LaSi3N5 (P212121) by an estimate of Ce³⁺'s light (r2SCAN+U ΔSCF and a learned potential's force constants) → Ce(III) luminescence Stokes shift (est.) 0.43 eV, estimated FWHM of each of the two Ce³⁺ emission bands at 300 K 270 meV